W3MoTe2Se2S4 [P3m1] by r2SCAN+rVV10 -> modulus of rigidity (G) 37.6 GPa, Young's modulus (Y) 91.7 GPa, lateral contraction ratio ν 0.22, ρ<sub>calc</sub> 8.06 g cm⁻³, K 41.0 GPa, universal anisotropic index 4.1
NbV<sub>5</sub>C<sub>3</sub> [C2/m] by DFT-r2SCAN -> N_4d(E<sub>F</sub>) of Nb in states/(eV·Nb atom) 0.53, N_3d(E<sub>F</sub>) of V in states/(eV·V atom) 0.99, N_2p(E<sub>F</sub>) of C in states/(eV·C atom) 0.062
VIr<sub>3</sub>Ga<sub>2</sub> [P4/mmm] by DFT-r2SCAN -> closest Ir–Ga contact distance 2.61 Å, closest V–Ir contact distance 2.67 Å
ZrGa<sub>26</sub>As<sub>27</sub> [F-43m] by DFT-r2SCAN -> bulk modulus 71 GPa
Hf<sub>4</sub>O [R-3] by DFT-HSE06 -> calculated energy separation between the highest filled and lowest empty states 0.000 eV
Sr<sub>3</sub>Cu<sub>2</sub>O<sub>7</sub> [I4/mmm] by DFT-r2SCAN -> daylight transmission at 10 nm thickness 59 %, width of the hyperbolic region 0.46 eV, mean imaginary dielectric constant ε₂ due to interband transitions at wavelengths of 800 to 2500 nm 13
BaAg<sub>4</sub>As<sub>2</sub> [R-3m] by DFT-r2SCAN -> calculated VBM–CBM gap 0.0 eV
MoTeSe [R3m] by r2SCAN+rVV10 -> modulus of rigidity (G) 31.6 GPa, Young's modulus (Y) 76.7 GPa, lateral contraction ratio ν 0.22, ρ<sub>calc</sub> 7.29 g cm⁻³, K 36.0 GPa, universal anisotropic index 2.9
SrCaRhZn [R3m] by r2SCAN+rVV10 -> real part of the relative permittivity at 633 nm -3.3, optical dielectric constant (imaginary part, 633 nm) 10
CaIn2ZrO6 [R3] by DFT-r2SCAN -> density-of-states mass of conduction electrons 0.41 m_e, effective density of states at the conduction band edge at room temperature 6.5e+18 per cm³, energy separation to the next conduction band 1.89 eV, hole eff. mass 5.8 m_e, density-of-states mass m<sub>d</sub>* for holes 19 m_e, valence band effective density of states N<sub>v</sub> at room temperature 2e+21 per cm³
CdZrGeO5 [C2/c] by DFT-r2SCAN -> lowest zone-center optical phonon frequency (negative if imaginary) -65.51 cm⁻¹
H-type La<sub>2</sub>Si<sub>2</sub>O<sub>7</sub>, (001) slab, top layer O, then O and LaO<sub>2</sub>, from the bulk band edges by DFT-r2SCAN -> surface ionization potential 6.2 eV
single-layer zirconium trisulfide on a titanium nitride (100) electrode by r2SCAN+rVV10 with HSE06 band edges (remark: the sheet didn't stay whole; this method failed a lab check: a barrier's change between two contacts, against spectra) -> n-type Schottky barrier 0.525 eV, p-type Schottky barrier 1.50 eV
SrPuO<sub>2</sub>(TeO<sub>3</sub>)<sub>2</sub> [C2/m] by r2SCAN+rVV10 -> average electron effective mass 7.10 m_e
CaAg<sub>4</sub>Ge<sub>2</sub> [Cmmm] by DFT-r2SCAN -> real part of the relative permittivity at 633 nm -6.3, optical dielectric constant (imaginary part, 633 nm) 11
Cu<sub>5</sub>Ge<sub>2</sub> [Cmcm] by DFT-r2SCAN -> reflectance at 450 nm 57 %, reflectance at 550 nm 66 %, reflectance at 633 nm 81 %, reflectance at 650 nm 82 %